tetragonal Pd2NiGa (space group P4/mmm)
functional: OFR2
magnetic moment: 0.17 μB per atom

tetragonal Rh2CuZn (space group P4/mmm)
functional: r²SCAN
magnetic moment: 0.24 μB per atom